Calculated properties

* Fe₄CoNi in P3m1, #156: r2SCAN meta-GGA shear modulus μ 95 GPa, Young modulus 244 GPa
* Ba3Si4 in P42/mnm: r2SCAN meta-GGA shear modulus μ 19.7 GPa, Young modulus 49.9 GPa, Poisson coefficient 0.27, density 3.97 g/cm^3, bulk modulus B 35.6 GPa, AU 0.27
* FeV₃(PO₄)₆ in R3, #146: r2SCAN+U shear modulus μ 44 GPa, Young modulus 107 GPa
* BaIr₁₂B₆ in R3̄m, #166: r2SCAN meta-GGA shear modulus μ 96.8 GPa, Young modulus 260 GPa, Poisson coefficient 0.34, density 16.7 g/cm^3, bulk modulus B 275 GPa, AU 0.49
* Bi₂Sb₂Te₃ in R3̄m, #166: r2SCAN+rVV10 shear modulus μ 20.7 GPa, Young modulus 51.9 GPa, Poisson coefficient 0.26, density 7.42 g/cm^3, bulk modulus B 33.2 GPa, AU 2.5
* MgAg₈In₂ in C2/m, #12: r2SCAN meta-GGA shear modulus μ 20.8 GPa, Young modulus 57.9 GPa, Poisson coefficient 0.39, density 9.25 g/cm^3, bulk modulus B 87.5 GPa, AU 7.4
* ordered Mg₀.₅Hg₀.₂₅Cd₀.₂₅S in I4̄2m, #121: r2SCAN meta-GGA shear modulus μ 18.2 GPa, Young modulus 49.4 GPa, Poisson coefficient 0.36, density 4.22 g/cm^3, bulk modulus B 59.3 GPa, AU 1.3
* Gd₄CoCd in F4̄3m, #216: r2SCAN meta-GGA shear modulus μ 23.9 GPa, Young modulus 61.8 GPa, Poisson coefficient 0.29, density 8.43 g/cm^3, bulk modulus B 49.9 GPa, AU 0.02